Computed values

formula, method, SFE change per unit solute content [mJ/m² per at.%], stacking-fault energy γSF of the unalloyed metal [mJ/m²], misfit volume ΔV [Å3]
P solute in Au, r2SCAN, -2.998, 32.428, 2.147